Calculated properties

r2SCAN meta-GGA run on PdLiH3 [R-3c, no. 167] finished: calculated density = 4.61 g/cm³, E_hull (compound itself excluded from the hull) = 11 meV/atom, cohesive energy = 2.84 eV atom⁻¹, DOS at the Fermi level = 0.11 per eV per atom
DFT (PBEsol) run on Ni2Ge2P [P21/m, no. 11] finished: total magnetic moment per atom = 0.00 μB/atom
GFN1-xTB (tight binding) run on ordered Sn0.125Ge0.25Si0.625 [Pmm2, no. 25], -1.2% biaxial strain in the (100) plane (remark: without LO-TO splitting) finished: highest optical phonon frequency at Γ = 480 cm^-1
r2SCAN shifted to the HSE06 gap run on Na2Li2RhO4 [C2/m] finished: computed absorption onset energy minus bandgap = 0.16 eV, threshold energy for direct absorption of 10 per micrometer = 1.76 eV, optical absorption coefficient for vertical transitions at a wavelength of 589 nm = 18 per μm, ideal PCE at 0.5 μm absorber thickness (direct transitions only) = 23.5 %
r2SCAN + SOC run on Al2AgIr2CrTi2 [P-4m2, no. 115] finished: m_orb(Ag) for M ∥ c = 0.002 Bohr magnetons
r2SCAN+D3(BJ) run on BeSe [P-3m1], S substituting for Se, 1 in 18 finished: cell parameter a = 3.623 angstrom, lattice constant c = 6.366 angstrom, average nearest-neighbor distance at the 4-coordinate dopant site = 2.121 angstrom, ΔV_atom/V_atom = -0.715 %
r2SCAN + SOC run on Sb3AsTe6 [P21/m, no. 11], electrons as charge carriers (remark: The undoped crystal's own electrons and holes change the coefficient by 10 μV/K or more up to 10¹⁸ per cm³ at 300 K, up to 10¹⁹ at 600 K and up to 10²⁰ at 900 K, and the second set's often at heavier doping and lower temperature too. Those values hang on the gap, and on giving electrons and holes the same relaxation time. r2SCAN usually makes a gap too narrow. HSE06 gives these bands a gap of 0.28 eV) finished: maximum power factor divided by relaxation time at 300 K with a Seebeck coefficient magnitude of at least 100 μV/K = 3.4 ×10¹⁰ W/(m K² s), maximum power factor divided by relaxation time at 600 K with a Seebeck coefficient magnitude of at least 100 μV/K = 9.1 ×10¹⁰ W/(m K² s)
HSE06 hybrid DFT run on monoclinic VNa3F6 finished: electronic part of the relative permittivity (εel) = 1.98, refractive index n = 1.41, optical anisotropy Δn = 0.007, below-gap reflectance = 0.029, electronic polarisability = 7.25 Å³ per formula unit
DFT (PBEsol) run on MgCa2AsSb [Cmc21, no. 36] (remark: without LO-TO splitting) finished: highest optical phonon frequency at Γ = 279 cm^-1
r2SCAN meta-GGA run on Y4Rh2Ir [R-3m] finished: heat of formation = -0.79 eV atom⁻¹
r2SCAN+rVV10 run on C12H8MnN10 [P-1, no. 2] finished: mean Bader atomic volume of manganese = 9.9 Å3, mean Bader atomic volume of carbon = 9.4 Å3, mean Bader atomic volume of nitrogen = 16.8 Å3, mean Bader atomic volume of hydrogen = 6.0 Å3
r2SCAN+rVV10 run on Pa3KRb2S8 [R3m, no. 160] finished: heat of formation = -1.74 eV atom⁻¹